half-Heusler niobium iron antimonide; PBEsol; cell volume V (Z = 4): 204.2 Å³
ZrTi2TaSi8 (C222); r²SCAN; unit-cell volume: 354.5 Å³; number of atoms in the cell: 24